Calculated properties

MACE-MPA-0 (machine-learned potential) predicts that Cu2GaAlTe4 (I-4) has a conventional cell volume of 453.3 Å³, a number of formula units Z of 2 and a volume per atom of 28.33 Å³.
HSE predicts that ZnGaBO4 (I-4) has a unit-cell volume of 147.6 Å³ and a number of formula units Z of 2.
r²SCAN gives Ni4GaGe3 (P21/m) a unit-cell volume (Z = 2) of 211.7 Å³.
GGA-PBEsol gives Rb2SrPb2Se4 (C2/m) a unit-cell volume (18 atoms) of 604.6 Å³.
r2SCAN+D3(BJ) predicts that BiGaO2S (P4mm) has a unit-cell volume (Z = 1) of 79.71 Å³.
GAM predicts that Mg2Hf2Zn3Cd (Fmmm) has a cell volume V of 612.1 Å³, a number of atoms in the cell of 32 and a volume per atom of 19.13 Å³.
HSE gives NaNbO3 (P4mm) a unit cell volume of 61.65 Å³ and a number of formula units Z of 1.
PET-OMat-S (machine-learned potential) predicts that In2Ga3BSb6 (Pmm2) has a volume of the conventional unit cell of 358.1 Å³ and a number of atoms in the cell of 12.
HSE gives LaCo2SiN (Cmcm) (remark: doubtful) a cell volume of 291.4 Å³ and a number of atoms in the cell of 20.
BLYP gives CoCO3 (R-3c) a unit cell volume (hexagonal axes, Z = 6) of 297.3 Å³.
HSE gives α-Sr3(PO4)2 (R-3m) a conventional cell volume (hexagonal axes, Z = 3) of 502.3 Å³ and a volume per atom of 12.88 Å³.
LDA predicts that SnSSe (C2/m) has a cell volume V of 276.9 Å³ and a number of atoms in the cell of 12.
r²SCAN predicts that RhCu2Zn4 (Cmmm) has a unit cell volume of 195.7 Å³ and a number of atoms in the cell of 14.
GGA-PBEsol gives PbSi2CGe2 (P3m1) a unit cell volume (Z = 1) of 121.4 Å³ and a volume per atom of 20.24 Å³.
PBE+D3(BJ) predicts that SnMgO2 (Cm) has a volume of the conventional unit cell of 408.0 Å³ and a number of atoms in the cell of 24.
r²SCAN predicts that CsUIrO6 (Imma) has a volume of the unit cell (36 atoms) of 603.7 Å³ and a volume per atom of 16.77 Å³.
r²SCAN predicts that half-Heusler LiAlSi has a unit-cell volume (12 atoms) of 208.7 Å³.
r²SCAN gives KRuO4 (I41/a) a cell volume (24 atoms) of 402.7 Å³ and a volume per atom of 16.78 Å³.
r2SCANh gives sphene (CaTiSiO5) (C2/c) a unit cell volume (Z = 4) of 365.8 Å³.
SevenNet-0 (machine-learned potential) predicts that AlSn4 (Ccce) (remark: doubtful: it relaxed to a cell whose proportions differ from the given one's by over 8%) has a cell volume V (20 atoms) of 544.2 Å³ and a volume per atom of 27.21 Å³.
GGA-PBEsol predicts that MgHg3S3Te (P3m1) has a unit-cell volume of 430.1 Å³ and a number of formula units Z of 2.
GGA-PBE predicts that Fe3N4 (Fd-3m) has a unit-cell volume of 502.3 Å³ and a number of formula units Z of 8.
GGA-PBEsol gives SrRhO6Br (P312) a unit cell volume (9 atoms) of 121.9 Å³.
GFN1-xTB (tight binding) gives SnGeSi4N8 (Pm) a conventional cell volume of 164.1 Å³, a number of atoms in the cell of 14 and a volume per atom of 11.72 Å³.